{"formula": "Sc8N5", "sg": "R-3m", "xc": "r²SCAN", "conventional cell volume (hexagonal axes, Z = 3) [Å³]": 567.5}
{"formula": "CaRh3", "sg": "C2/m, no. 12", "xc": "r²SCAN", "conventional cell volume (24 atoms) [Å³]": 412.8}
{"formula": "Nb3Se12I", "sg": "P4/mnc, no. 128", "xc": "r²SCAN", "unit cell volume [Å³]": 1825, "number of atoms in the cell": 64}
{"formula": "TmCo9Si4", "sg": "I4/mcm, no. 140", "xc": "GGA-PBE", "cell volume V [Å³]": 672.6, "number of formula units Z": 4}